Calculated properties

r2SCAN+rVV10 run on hexagonal MoTeSe (P6₃mc, No. 186) finished: K_0 = 46 GPa
r2SCAN+rVV10 run on Nb3Mo3AlSn (Pmm2) finished: K_0 = 203 GPa
r²SCAN run on monoclinic Hf₄AuSi₄ (C2/m, No. 12) finished: K_0 = 163 GPa
r²SCAN run on SrFe2Ge2 (C2/m) finished: K_0 = 68 GPa
r2SCAN+rVV10 run on rhombohedral MgPt₃O₈ (R3̄m, No. 166) finished: K_0 = 84 GPa
PET-MAD-S 1.6 (machine-learned potential) run on tetragonal Sc₃PdGa₂ (P4/mmm, No. 123) finished: K_0 = 78 GPa
r²SCAN run on Ag3CuRh2O6 (C2/m) finished: K_0 = 156 GPa
r²SCAN run on orthorhombic MgB₄O₇ (Cmcm, No. 63) finished: K_0 = 221 GPa
r²SCAN run on rhombohedral MgCo₄Ga₃ (R3̄m, No. 166) finished: K_0 = 133 GPa
SevenNet-0 (machine-learned potential) run on tetragonal In₂ScTi₅Ag₄ (I4/mmm, No. 139) finished: K_0 = 93 GPa
r²SCAN run on tetragonal Sr₂Rh₄GaSn₃ (P4̄m2, No. 115) finished: K_0 = 101 GPa
r²SCAN run on tetragonal Sc₂Zr₂Ag (I4/mmm, No. 139) finished: K_0 = 81 GPa
r²SCAN run on parkerite-type Ni₃Bi₂Se₂ finished: K_0 = 65 GPa
r²SCAN run on hexagonal Gd₂In (P6₃/mmc, No. 194) finished: K_0 = 54 GPa
r²SCAN run on triclinic ordered CuIn₀.₇₅Al₀.₂₅Se₂ (P1, No. 1) finished: K_0 = 64 GPa
r2SCAN+U run on LiFe2F6 (P42nm) finished: K_0 = 80 GPa
r²SCAN run on hexagonal close-packed Zr finished: K_0 = 95 GPa; vs experimental value: bulk modulus 89.8 GPa (hcp, polycrystal, 298 K)
optB86b-vdW run on tetragonal Al₃AsSb₂ (I4̄m2, No. 119) finished: K_0 = 57 GPa
r²SCAN run on tetragonal Nb₈Ni₂PdSb₄ (I4̄2m, No. 121) finished: K_0 = 163 GPa
r²SCAN run on cubic Ba₄MgSn₃O₁₂ (Im3̄m, No. 229) finished: K_0 = 131 GPa
HSE run on monoclinic Sr₂As₂O₂Te₃ (C2/m, No. 12) finished: K_0 = 27 GPa
r²SCAN run on tetragonal Hf₂CuAu (P4mm, No. 99) finished: K_0 = 144 GPa
r2SCAN+U+rVV10 run on Fe2O2(OH) (P1) finished: K_0 = 99 GPa
GGA-PBEsol run on monoclinic W₂MoO₇F₂ (C2/m, No. 12) finished: K_0 = 190 GPa